{"compound": "MgNi4Cu", "space_group": "F-43m", "method": "r2SCAN meta-GGA", "magnetisation [T]": 0.26, "spin polarisation at Fermi level [%]": -24}
{"compound": "Nb2Se", "space_group": "P4/nmm", "method": "r2SCAN+rVV10, for the best-conducting or the mean polarisation", "remark": "above a zero of ε1 at 0.85 eV that is too damped to count", "energy of the lowest plasmon for the best-conducting or the mean polarisation [eV]": 21.23}
{"compound": "K4Tl3MnO8", "space_group": "C2/m", "method": "r2SCAN meta-GGA", "mean Bader charge (K) [e]": 0.82, "mean Bader charge (Tl) [e]": 1.49, "mean Bader charge (Mn) [e]": 1.78, "mean Bader charge (O) [e]": -1.19}
{"compound": "LaFeGe2O7", "space_group": "P21/c", "method": "r2SCAN meta-GGA", "quadrupole splitting of ⁵⁷Fe [mm/s]": 0.85}
{"compound": "Be2C3", "space_group": "Pnnm", "system": "+1.2% uniaxial strain along [010]", "method": "AK13", "mean electronic relative permittivity": 6.709, "long-wavelength refractive index (mean over directions)": 2.590}
{"compound": "Y4HfRu", "space_group": "P4/mmm", "method": "DFT (PBEsol)", "resistivity times mean free path, ρλ (in the basal plane) [10⁻¹⁶ Ω m²]": 15.01, "resistivity times mean free path, ρλ (along c) [10⁻¹⁶ Ω m²]": 15.56, "Poisson's ratio (Hill average)": 0.322, "longitudinal speed of sound in a polycrystal [km/s]": 3.452, "transverse speed of sound in a polycrystal [km/s]": 1.770, "elastic Debye temperature [K]": 199.5}
{"compound": "W2MoMnB4", "space_group": "Pmm2", "method": "r2SCAN meta-GGA", "unscreened plasma energy of free electrons [eV]": 4.84, "least unscreened plasma energy over polarisations [eV]": 4.34, "plasmonic quality −ε1/ε2 at 633 nm": 0.04, "sunlight absorbed by an opaque piece [%]": 39, "daylight through a 10 nm film [%]": 20, "width of hyperbolic range [eV]": 0.00}
{"compound": "AgZnGaTe3", "space_group": "Cm", "system": "hole transport", "method": "r2SCAN + SOC", "remark": "The undoped crystal's own electrons and holes change the coefficient by 10 μV/K or more up to 10¹⁸ per cm³ at 600 K and up to 10¹⁹ at 900 K, and the second set's often at heavier doping and lower temperature too. Those values, of which some even have their sign reversed, hang on the gap, and on giving electrons and holes the same relaxation time. r2SCAN usually makes a gap too narrow. HSE06 gives these bands a gap of 0.83 eV", "highest power factor over relaxation time (300 K) [×10¹⁰ W/(m K² s)]": 8.2, "highest power factor over relaxation time (600 K) [×10¹⁰ W/(m K² s)]": 19, "highest power factor over relaxation time (900 K) [×10¹⁰ W/(m K² s)]": 29}